magnesium bismuthate [P4_2/mnm, No. 136], Sn on the Bi site (Sn_{Bi}), assuming phase equilibrium with the bulk decomposition products by r2SCAN with HSE06 band edges (remark: further charges may be stable) => defect formation energy at the valence band maximum (q = +1) 2.13 eV, defect formation energy at the valence band maximum (q = 0) 1.72 eV, defect formation energy at the valence band maximum (q = -1) 2.23 eV
BiSiSe3 [R-3], S on Se's site, in the growth that favours it most by r2SCAN+rVV10 with HSE06 band edges (remark: further charges may be stable) => defect formation energy at the valence band maximum (q = 0) 0.19 eV
Zr3Lu4O12 [P1, No. 1], native Lu interstitial (Lu_{i}), growth conditions most conducive to defect formation by r2SCAN with HSE06 band edges (remark: further charges may be stable) => defect formation energy at the valence band maximum (q = +3) -7.86 eV, defect formation energy at the valence band maximum (q = +2) -3.53 eV
InAsS3 [Cmc2_1, No. 36], Mg on the In site (Mg_{In}), growth conditions most conducive to defect formation by r2SCAN+rVV10 with HSE06 band edges => defect formation energy at the valence band maximum (q = +1) 1.33 eV, defect formation energy at the valence band maximum (q = 0) 0.81 eV, defect formation energy at the valence band maximum (q = -1) 0.82 eV
ZnInPS [R3m], S on P's site, in the growth that favours it most by r2SCAN with HSE06 band edges => defect formation energy at the valence band maximum (q = +1) -0.91 eV, defect formation energy at the valence band maximum (q = 0) 0.76 eV, defect formation energy at the valence band maximum (q = -1) 2.99 eV
palladium selenite [P2_1/m, No. 11], F on the O site (F_{O}), Wyckoff 4f, x = 0.3, y = 0.54, z = 0.29, chemical potentials from the competing phases the host would decompose into by r2SCAN+rVV10 with HSE06 band edges => defect formation energy at the valence band maximum (q = +1) 0.03 eV, defect formation energy at the valence band maximum (q = 0) 1.22 eV, defect formation energy at the valence band maximum (q = -1) 2.56 eV
Mg2ZnO3 [P-3m1], Al on Mg's site, in the growth that favours it most by r2SCAN with HSE06 band edges => defect formation energy at the valence band maximum (q = +1) -2.55 eV, defect formation energy at the valence band maximum (q = 0) 2.39 eV
orthorhombic BiSbSe3 [Pnma, No. 62], Bi-on-Sb antisite (Bi_{Sb}), growth conditions most conducive to defect formation by r2SCAN+rVV10 with HSE06 band edges => defect formation energy at the valence band maximum (q = +2) 0.07 eV, defect formation energy at the valence band maximum (q = 0) 0.01 eV
Ba4O3 [P-43m, No. 215], O vacancy (V_{O}), growth conditions most conducive to defect formation by r2SCAN+rVV10 with HSE06 band edges (remark: further charges may be stable) => defect formation energy at the valence band maximum (q = +2) 0.69 eV, defect formation energy at the valence band maximum (q = 0) 0.09 eV, defect formation energy at the valence band maximum (q = -2) 1.30 eV
rubidium tungstate [C2/m, No. 12], H interstitial defect (H_{i}), growth conditions most conducive to defect formation by r2SCAN with HSE06 band edges => defect formation energy at the valence band maximum (q = +1) -2.13 eV, defect formation energy at the valence band maximum (q = 0) 2.53 eV, defect formation energy at the valence band maximum (q = -1) 6.26 eV
CsNa8B21O36 [I-4], Mg on Na's site, site 8g at 0.1 0.39 0.95, in the growth that favours it most by r2SCAN with HSE06 band edges (remark: further charges may be stable) => defect formation energy at the valence band maximum (q = +1) -3.08 eV, defect formation energy at the valence band maximum (q = 0) 2.00 eV, defect formation energy at the valence band maximum (q = -1) 9.05 eV
BaP4Te2 [Pnma, No. 62], P vacancy (V_{P}), 4c site (0.38, 0.25, 0.12), most favorable growth conditions for this defect by r2SCAN+rVV10 with HSE06 band edges (remark: further charges may be stable) => defect formation energy at the valence band maximum (q = +3) 1.10 eV, defect formation energy at the valence band maximum (q = +2) 1.04 eV, defect formation energy at the valence band maximum (q = +1) 0.38 eV, defect formation energy at the valence band maximum (q = 0) 1.46 eV, defect formation energy at the valence band maximum (q = -1) 2.42 eV
ordered Ga0.5Al0.5P [P-4m2, No. 115], H interstitial defect (H_{i}), growth conditions most conducive to defect formation by r2SCAN with HSE06 band edges => defect formation energy at the valence band maximum (q = +1) 1.06 eV, defect formation energy at the valence band maximum (q = -1) 3.45 eV
Zn3Ag2F8 [C2/m, No. 12], native Zn interstitial (Zn_{i}), growth conditions most conducive to defect formation by r2SCAN with HSE06 band edges (remark: further charges may be stable) => defect formation energy at the valence band maximum (q = 0) 3.79 eV
GaIn2BiS6 [P2_1/m, No. 11], vanadium on the Ga site, growth conditions most conducive to defect formation by r2SCAN+rVV10 with HSE06 band edges => defect formation energy at the valence band maximum (q = +2) -1.00 eV, defect formation energy at the valence band maximum (q = +1) -0.08 eV, defect formation energy at the valence band maximum (q = 0) 1.01 eV, defect formation energy at the valence band maximum (q = -1) 3.38 eV
WCu2O4 [P-1, No. 2], Zn on the Cu site (Zn_{Cu}), 2i site, fractional coordinates 0.22, 0.7, 0.4, growth regime where this defect forms most readily by r2SCAN with HSE06 band edges => defect formation energy at the valence band maximum (q = +1) 0.16 eV, defect formation energy at the valence band maximum (q = 0) 1.74 eV, defect formation energy at the valence band maximum (q = -1) 3.80 eV